Computed values

At the GGA-PBE level, KCrS2 (space group R-3m) shows a cell volume V (hexagonal axes) of 247.6 Å³, a number of formula units Z of 3 and a volume per atom of 20.63 Å³. At the r2SCAN+rVV10 level, TaSrCsSe4 (space group P2_1/m, no. 11) shows a conventional cell volume (Z = 2) of 476.6 Å³ and a volume per atom of 34.04 Å³. According to SevenNet-l3i5 (machine-learned potential), Al4AgGdGe2 (space group R-3m, no. 166) has a cell volume (hexagonal axes, Z = 3) of 488.7 Å³. At the r2SCAN meta-GGA level, TlLiSe (space group P4/nmm, no. 129) shows a volume of the unit cell of 146.5 Å³ and a number of atoms in the cell of 6. At the r2SCAN meta-GGA level, Ba2VP4 (space group I-42d) shows a unit cell volume of 761.6 Å³ and a number of atoms in the cell of 28. At the r2SCAN+SOC level, α-Sn (space group Fd-3m, no. 227) shows a unit cell volume (8 atoms) of 283.0 Å³. According to r2SCAN meta-GGA, Ni5GeAl (space group P4/mmm, no. 123) has a volume of the unit cell of 84.04 Å³, a number of formula units Z of 1 and a volume per atom of 12.01 Å³. At the HSE06 hybrid DFT level, Zr4MgN6 (space group C2, no. 5) shows a conventional cell volume (Z = 2) of 280.3 Å³. At the r2SCAN meta-GGA level, Au4Pd4Zr (space group I4/mmm, no. 139) shows a volume of the conventional unit cell (Z = 2) of 298.3 Å³. According to r2SCAN meta-GGA, CoSbAs (space group P2_1/c, no. 14) has a cell volume (12 atoms) of 210.8 Å³ and a volume per atom of 17.57 Å³. At the r2SCAN meta-GGA level, CoPd3 (space group Pm-3m) shows a cell volume of 56.96 Å³ and a number of formula units Z of 1. At the PBE+D3(BJ) level, VPt2Se6 (space group C2/m) shows a cell volume of 360.7 Å³ and a number of formula units Z of 2. According to HSE06 hybrid DFT, Cd2Mg2Cs4AsP3 (space group Fmm2, no. 42) has a unit cell volume of 1463 Å³, a number of formula units Z of 4 and a volume per atom of 30.47 Å³. At the GGA-PBEsol level, Cu4LiNb (space group F-43m, no. 216) shows a cell volume V of 309.8 Å³ and a number of atoms in the cell of 24. At the PET-OMat-S (machine-learned potential) level, Al2Zn2O5 (space group P6_3/mmc, no. 194) shows a conventional cell volume of 189.9 Å³ and a number of atoms in the cell of 18. According to PET-OMat-S (machine-learned potential), NiPtSi (space group I-4m2, no. 119) (remark: doubtful) has a unit-cell volume (6 atoms) of 84.86 Å³ and a volume per atom of 14.14 Å³. At the rSCAN level, Mo2WNb (space group P4/mmm, no. 123) shows a cell volume V (4 atoms) of 64.78 Å³. At the r2SCAN meta-GGA level, Na5InCl8 (space group Cmmm) shows a volume of the unit cell (28 atoms) of 705.6 Å³. According to MS1, Ag2SrS2 (space group P-3m1, no. 164) has a unit cell volume of 112.7 Å³ and a number of formula units Z of 1. According to r2SCAN meta-GGA, CoFeRe2Si2 (space group Ama2, no. 40) has a cell volume V of 278.6 Å³, a number of atoms in the cell of 24 and a volume per atom of 11.61 Å³. According to r2SCAN+U, FeSr2SbO6 (space group P-1, no. 2) has a volume of the unit cell of 124.8 Å³ and a number of atoms in the cell of 10. At the GGA-PBEsol level, RbCsSbF5 (space group Amm2, no. 38) shows a cell volume V (Z = 4) of 651.1 Å³. According to SevenNet-l3i5 (machine-learned potential), t-ZrO2 has a conventional cell volume (Z = 2) of 70.47 Å³. At the r2SCAN meta-GGA level, Ti3Si (space group Pm-3m, no. 221) shows a volume of the unit cell of 62.08 Å³ and a number of atoms in the cell of 4.